First-principles data

According to DFT-r2SCAN, Na2PtTeO6 (P-31c) (at 300 K) has a κ-weighted median phonon group velocity for transport along the most conductive direction of 2.4 km/s and a median τph (heat carriers, highest-κ direction) of 10 ps.
At the DFT-r2SCAN level, R-Nb2O5 (C2/m) shows a single-crystal elastic constant C11 of 290 GPa, a single-crystal elastic constant C12 of 160 GPa, a single-crystal elastic constant C13 of 91.4 GPa, a single-crystal elastic constant C22 of 317 GPa, a single-crystal elastic constant C23 of 63.6 GPa and a single-crystal elastic constant C33 of 233 GPa.
At the HSE06+BSE level, As2O2S (C2) (+3% biaxial strain in the (001) plane) shows an Eb (lowest direct exciton) of 0.771 eV, a photon energy of the first optically allowed exciton resonance of 3.207 eV and a refractive index at λ = 589 nm from the Bethe–Salpeter equation of 2.397.
At the r²SCAN with HSE06 band edges level, a fluorine dopant on a sulfur site in Ga2S4Zn (P-42m) (in the growth that favours it most) (remark: further charges may be stable) shows a formation energy in the +1 charge state with the Fermi level at the valence band maximum of -0.48 eV, a formation energy in the 0 charge state with the Fermi level at the valence band maximum of 1.84 eV and a formation energy in the -1 charge state with the Fermi level at the valence band maximum of 4.03 eV.
According to DFT-HSE06, Hf2N2O (Cc) has a theoretical Eg^dir of 3.58 eV, a theoretical E_gap with SO coupling of 3.54 eV and a theoretical minimum direct band gap with spin-orbit coupling of 3.54 eV.
At the DFT-r2SCAN level, Al3IrSc6 (P2_1/m) shows a d(log moment)/d(log volume) of 0.04 and a modulus of hydrostatic compression of 82.8 GPa.
At the r²SCAN+rVV10 level, C19H14NP (P-1) shows a formation energy per atom of 0.1 eV atom⁻¹.
According to DFT-r2SCAN, Cd2Ga2Sr (I4/mmm) has an abs. cross section per particle volume (small sphere in water, 400–700 nm) of 15 μm²/μm³ and an abs. cross section per particle volume (small sphere in water, 700–1350 nm) of 8.4 μm²/μm³.
According to DFT-r2SCAN, MgMoO4 (P2/c) has an electron polaron coupling constant α of 3.28, an electron polaron binding energy of 288 meV, a polaron mass for electrons of 5.7 m₀ and a mean longitudinal optical phonon energy of 84 meV.
According to DFT-HSE06, an interstitial magnesium atom in a-O0.6La0.4 (mean over sites) (remark: this method missed its lab check; a learned potential made the glass) has a vertical level position in the gap measured from EV, charge change +1 to +2 of 2.64 eV, a vertical defect level below Ec, charge state +1 to +2 of 2.12 eV, a vertical level position in the gap measured from EV, charge change 0 to +1 of 2.95 eV and a vertical defect level below Ec, charge state 0 to +1 of 1.77 eV.
According to DFT-r2SCAN, Al3Au4Cu (I4/mmm) has a Re εr at 633 nm wavelength of -16 and an absorptive part ε2 of the complex permittivity for 633 nm light of 24.
According to DFT-r2SCAN, a Co3La2NiP4(100) slab (P-4m2) (outermost layer LaCoNiP2, subsurface LaCo2P2) has a work function φ of 3.8 eV.